- Mg4 N6 O6 Si6 Te1 (space group P-43m): derived from first-order quasi-harmonic phonons in HSE06 (with r²SCAN's k-mesh correction) thermoelastic relaxation strength at 300 K by HSE06 2.20 parts per thousand